First-principles data

monoclinic Ag2Pb2NpO6 in C2/m, no. 12 was studied in r2SCAN+U, where its magnitude of the Np spin magnetic moment with spin-orbit coupling equals 0.81 Bohr magnetons and its spin contribution to the total magnetic moment with SOC equals 0.93 μB per formula unit.